DFT results

Compound	Space group	Functional	Result
MgCaSrAsP	Cmc21, #36	r2SCAN+rVV10	lattice vibrational entropy at 50 K 15.0 J/(mol K); lattice vibrational entropy at 100 K 51.5 J/(mol K); lattice vibrational entropy at 200 K 115.5 J/(mol K); lattice vibrational entropy at 298 K 160.0 J/(mol K); lattice vibrational entropy at 600 K 243.5 J/(mol K); lattice vibrational entropy at 1000 K 306.5 J/(mol K)
SrCa2Ag2	P4/mbm	r2SCAN meta-GGA	energy above hull (E_hull) 36 meV per atom; cohesive energy of the solid 2.56 eV/atom; Fermi-level density of states 0.89 per eV per atom; unrenormalized Sommerfeld coefficient γ0 10.55 mJ/(mol K²); ρ 4.16 g/cm3